First-principles data

Q: What does r2SCAN shifted to the HSE06 gap give for Bi2CuO4 in I4cm?
A: The refractive index in the long-wavelength limit is 2.31, the ε∞ is 5.33, the real part of the complex refractive index at 589 nm is 2.43, the optical anisotropy Δn in the long-wavelength limit is 0.149, the optical anisotropy Δn (589 nm) is 0.238 and the Abbe number (νd) is 12.

Task: estimate the r2SCAN shifted to the HSE06 gap result for K4BaF6 in R-3c, #167.
Answer: refractive index in the long-wavelength limit 1.41, ε∞ 1.98, real part of the complex refractive index at 589 nm 1.41, optical anisotropy Δn in the long-wavelength limit 0.010, optical anisotropy Δn (589 nm) 0.010 and Abbe number (νd) 87

Task: estimate the r2SCAN+rVV10 shifted to the HSE06 gap result for C10H6Cl6CuN2 in C2/c, #15.
Answer: refractive index in the long-wavelength limit 1.78, ε∞ 3.15, real part of the complex refractive index at 589 nm 1.82, optical anisotropy Δn in the long-wavelength limit 0.164, optical anisotropy Δn (589 nm) 0.166 and Abbe number (νd) 24

Task: estimate the r2SCAN+rVV10 shifted to the HSE06 gap result for RbFeTe2 in C2/c, #15.
Answer: refractive index in the long-wavelength limit 2.78, ε∞ 7.71, real part of the complex refractive index at 589 nm 3.45, optical anisotropy Δn in the long-wavelength limit 0.237, optical anisotropy Δn (589 nm) 0.668 and absorption threshold for vertical transitions at α = 1 μm⁻¹ 1.55 eV

Q: What does r2SCAN shifted to the HSE06 gap + SOC give for CsBiIn2Br6 in R3?
A: The refractive index in the long-wavelength limit is 2.29, the ε∞ is 5.23, the real part of the complex refractive index at 589 nm is 2.50, the optical anisotropy Δn in the long-wavelength limit is 0.027, the optical anisotropy Δn (589 nm) is 0.309 and the absorption threshold for vertical transitions at α = 1 μm⁻¹ is 1.45 eV.

Task: estimate the r2SCAN shifted to the HSE06 gap + SOC result for Ag2PbCl4 in C2/m, #12.
Answer: refractive index in the long-wavelength limit 2.02, ε∞ 4.06, real part of the complex refractive index at 589 nm 2.09, optical anisotropy Δn in the long-wavelength limit 0.085, optical anisotropy Δn (589 nm) 0.099 and Abbe number (νd) 19

Task: estimate the r2SCAN shifted to the HSE06 gap result for ScInO3 in Pnma.
Answer: refractive index in the long-wavelength limit 2.04, ε∞ 4.16, real part of the complex refractive index at 589 nm 2.08, optical anisotropy Δn in the long-wavelength limit 0.049, optical anisotropy Δn (589 nm) 0.051 and Abbe number (νd) 33

Task: estimate the r2SCAN+U shifted to the HSE06 gap result for melilite-type Ba2CoSi2O7.
Answer: refractive index in the long-wavelength limit 1.71, ε∞ 2.92, real part of the complex refractive index at 589 nm 1.73, optical anisotropy Δn in the long-wavelength limit 0.004, optical anisotropy Δn (589 nm) 0.003 and Abbe number (νd) 53

Task: estimate the r2SCAN shifted to the HSE06 gap result for BaRuF6 in P-1, #2.
Answer: refractive index in the long-wavelength limit 1.66, ε∞ 2.76, real part of the complex refractive index at 589 nm 1.69, optical anisotropy Δn in the long-wavelength limit 0.050, optical anisotropy Δn (589 nm) 0.050 and absorption threshold for vertical transitions at α = 1 μm⁻¹ 2.58 eV

Q: What does r2SCAN+rVV10 shifted to the HSE06 gap give for GaPSe4 in C2221?
A: The refractive index in the long-wavelength limit is 2.72, the ε∞ is 7.39, the real part of the complex refractive index at 589 nm is 3.01, the optical anisotropy Δn in the long-wavelength limit is 0.084, the optical anisotropy Δn (589 nm) is 0.129 and the absorption threshold for vertical transitions at α = 1 μm⁻¹ is 2.48 eV.

Task: estimate the r2SCAN shifted to the HSE06 gap result for Rb3K2NpO6 in C2/m, #12.
Answer: refractive index in the long-wavelength limit 1.80, ε∞ 3.24, real part of the complex refractive index at 589 nm 1.85, optical anisotropy Δn in the long-wavelength limit 0.017, optical anisotropy Δn (589 nm) 0.019 and Abbe number (νd) 24

Q: What does r2SCAN+rVV10 shifted to the HSE06 gap give for Tl6MgCl8 in Fm-3m?
A: The refractive index in the long-wavelength limit is 1.95, the ε∞ is 3.81, the real part of the complex refractive index at 589 nm is 2.02, the Abbe number (νd) is 18, the absorption threshold for vertical transitions at α = 1 μm⁻¹ is 3.42 eV and the calculated excess of the optical onset over the energy gap is 0.07 eV.

Task: estimate the r2SCAN+U shifted to the HSE06 gap result for SrGaUO5 in C2/c, #15.
Answer: refractive index in the long-wavelength limit 1.88, ε∞ 3.55, real part of the complex refractive index at 589 nm 1.92, optical anisotropy Δn in the long-wavelength limit 0.027, optical anisotropy Δn (589 nm) 0.029 and Abbe number (νd) 37

Q: What does r2SCAN+rVV10 shifted to the HSE06 gap give for CsYSiS4 in P21?
A: The refractive index in the long-wavelength limit is 2.13, the ε∞ is 4.54, the real part of the complex refractive index at 589 nm is 2.20, the optical anisotropy Δn in the long-wavelength limit is 0.063, the optical anisotropy Δn (589 nm) is 0.077 and the Abbe number (νd) is 22.

Q: What does r2SCAN shifted to the HSE06 gap give for Er(SO4)(OH) in P21/c?
A: The refractive index in the long-wavelength limit is 1.70, the ε∞ is 2.89, the real part of the complex refractive index at 589 nm is 1.71, the optical anisotropy Δn in the long-wavelength limit is 0.012, the optical anisotropy Δn (589 nm) is 0.013 and the Abbe number (νd) is 76.

Q: What does r2SCAN+rVV10 shifted to the HSE06 gap give for AgZnGaSe3 in Cm, #8?
A: The refractive index in the long-wavelength limit is 2.64, the ε∞ is 6.98, the real part of the complex refractive index at 589 nm is 2.85, the optical anisotropy Δn in the long-wavelength limit is 0.044, the optical anisotropy Δn (589 nm) is 0.307 and the absorption threshold for vertical transitions at α = 1 μm⁻¹ is 1.32 eV.

Task: estimate the r2SCAN+rVV10 shifted to the HSE06 gap result for FrLiZnPo2 in I-4m2.
Answer: refractive index in the long-wavelength limit 2.65, ε∞ 7.04, real part of the complex refractive index at 589 nm 2.96, optical anisotropy Δn in the long-wavelength limit 0.055, optical anisotropy Δn (589 nm) 0.137 and absorption threshold for vertical transitions at α = 1 μm⁻¹ 1.41 eV

Q: What does r2SCAN shifted to the HSE06 gap give for Li2Y2US6 in C2/m, #12?
A: The refractive index in the long-wavelength limit is 2.22, the ε∞ is 4.93, the real part of the complex refractive index at 589 nm is 2.31, the optical anisotropy Δn in the long-wavelength limit is 0.143, the optical anisotropy Δn (589 nm) is 0.171 and the Abbe number (νd) is 17.

Q: What does r2SCAN shifted to the HSE06 gap + SOC give for C10H10Br4Cl2N2O2U in P-1, #2?
A: The refractive index in the long-wavelength limit is 1.78, the ε∞ is 3.17, the real part of the complex refractive index at 589 nm is 1.83, the optical anisotropy Δn in the long-wavelength limit is 0.256, the optical anisotropy Δn (589 nm) is 0.282 and the Abbe number (νd) is 22.

Q: What does r2SCAN+rVV10 shifted to the HSE06 gap give for NbHBr6 in P-1, #2?
A: The refractive index in the long-wavelength limit is 2.35, the ε∞ is 5.52, the real part of the complex refractive index at 589 nm is 2.74, the optical anisotropy Δn in the long-wavelength limit is 0.428, the optical anisotropy Δn (589 nm) is 0.680 and the absorption threshold for vertical transitions at α = 1 μm⁻¹ is 2.35 eV.

Task: estimate the r2SCAN shifted to the HSE06 gap result for strontium thioaluminate (SrAl2S4) in I422, #97.
Answer: refractive index in the long-wavelength limit 2.08, ε∞ 4.34, real part of the complex refractive index at 589 nm 2.14, optical anisotropy Δn in the long-wavelength limit 0.060, optical anisotropy Δn (589 nm) 0.066 and Abbe number (νd) 26

Q: What does r2SCAN shifted to the HSE06 gap give for K3B5O8(OH)2 in Fdd2, #43?
A: The refractive index in the long-wavelength limit is 1.50, the ε∞ is 2.25, the real part of the complex refractive index at 589 nm is 1.51, the optical anisotropy Δn in the long-wavelength limit is 0.045, the optical anisotropy Δn (589 nm) is 0.046 and the Abbe number (νd) is 80.

Q: What does r2SCAN+rVV10 shifted to the HSE06 gap give for RaMgS2 in Pmmn, #59?
A: The refractive index in the long-wavelength limit is 2.14, the ε∞ is 4.58, the real part of the complex refractive index at 589 nm is 2.22, the optical anisotropy Δn in the long-wavelength limit is 0.027, the optical anisotropy Δn (589 nm) is 0.034 and the Abbe number (νd) is 21.

Task: estimate the r2SCAN+U shifted to the HSE06 gap result for NiCr2GeO6 in R3, #146.
Answer: refractive index in the long-wavelength limit 2.12, ε∞ 4.47, real part of the complex refractive index at 589 nm 2.17, optical anisotropy Δn in the long-wavelength limit 0.008, optical anisotropy Δn (589 nm) 0.012 and Abbe number (νd) 30